First-principles data

Zr2PtIn2 in I41/amd, tetragonal by DFT-r2SCAN → volume of the unit cell (20 atoms) 444.4 Å³, volume per atom 22.22 Å³
ordered LiIn0.5Al0.5Te2 in I-4, tetragonal by HSEsol → volume of the unit cell (16 atoms) 489.9 Å³, volume per atom 30.62 Å³
CuSnCl3 in Pm by DFT-HSE06 → volume of the unit cell 147.3 Å³, number of atoms in the cell 5
Nd3Cu3Sb4 in I-43d, cubic by r2SCAN+rVV10 → volume of the unit cell 912.4 Å³, number of atoms in the cell 40